- orthorhombic CaLaCu₂Si₄ in Amm2: GGA-PBEsol volume of the conventional unit cell (16 atoms) 283.0 Å³
- Ca2MgSe3 in Immm: r²SCAN+D3(BJ)-ATM volume of the conventional unit cell 286.9 Å³, number of atoms in the cell 12
- η-Hf₃N₂ in R-3m: r²SCAN volume of the conventional unit cell (hexagonal axes) 207.9 Å³, number of atoms in the cell 15
- alpha′-CoFe: GGA-PBE volume of the conventional unit cell (Z = 1) 22.97 Å³, volume per atom 11.48 Å³
- wurtzite BP in P63mc: LDA volume of the conventional unit cell (4 atoms) 45.28 Å³
- monoclinic TeSePtS₆ in Cm: PET-MAD-S 1.6+D3(BJ) (machine-learned potential) volume of the conventional unit cell (Z = 2) 388.8 Å³
- orthorhombic Al₄PAs₃ in Pmm2: GGA-PBEsol volume of the conventional unit cell 180.1 Å³, number of formula units Z 1, volume per atom 22.52 Å³
- trigonal BSe in P-3m1: rev-vdW-DF2 volume of the conventional unit cell (Z = 2) 65.62 Å³, volume per atom 16.41 Å³
- rhombohedral Sc₆WO₁₂ in R-3: HSE volume of the conventional unit cell (hexagonal axes) 643.5 Å³, number of atoms in the cell 57, volume per atom 11.29 Å³
- rhombohedral Li₂PbMnF₆ in R3: r²SCAN+U volume of the conventional unit cell (hexagonal axes, Z = 3) 354.6 Å³, volume per atom 11.82 Å³
- In4GaP5 in R3m: GGA-PBEsol volume of the conventional unit cell (hexagonal axes) 730.1 Å³, number of formula units Z 3
- chalcopyrite-type BeSiP₂: r²SCAN volume of the conventional unit cell (Z = 4) 267.2 Å³
- rhombohedral LaAlGa₂O₆ in R-3: r²SCAN volume of the conventional unit cell (hexagonal axes, 30 atoms) 372.6 Å³
- monoclinic Ca₆Ag₂SnTe₃ in C2/m: r²SCAN+rVV10 volume of the conventional unit cell (Z = 2) 757.4 Å³
- Y2Ir2O7 in Fd-3m: r²SCAN+rVV10 volume of the conventional unit cell (Z = 8) 1042 Å³
- CuAu-ordered Ga₂AsP in P-4m2: GGA-PBEsol volume of the conventional unit cell 87.13 Å³, number of formula units Z 1, volume per atom 21.78 Å³
- Au2Al in Fm-3m: r²SCAN+rVV10 volume of the conventional unit cell 217.4 Å³, number of atoms in the cell 12
- tetragonal TaRu: PET-OMAD-S (machine-learned potential) volume of the conventional unit cell 30.92 Å³, number of atoms in the cell 2
- trigonal ZrTi₃Mn₆Si₂ in P3m1: r²SCAN volume of the conventional unit cell (12 atoms) 169.3 Å³
- rhombohedral Sc₃Ir₄Ga in R-3m: r²SCAN volume of the conventional unit cell (hexagonal axes) 378.7 Å³, number of formula units Z 3
- BaAu2GeSe3S in P1: r²SCAN+rVV10 volume of the conventional unit cell 214.5 Å³, number of formula units Z 1
- CsCl-type SrCd: GGA-PBEsol volume of the conventional unit cell 62.87 Å³, number of atoms in the cell 2
- tetragonal Sr₃MnTi₂O₉ in P4/mmm: r²SCAN volume of the conventional unit cell 173.8 Å³, number of atoms in the cell 15
- hexagonal Mn₆ZnGe in P-6m2: HSE volume of the conventional unit cell 133.4 Å³, number of atoms in the cell 8, volume per atom 16.67 Å³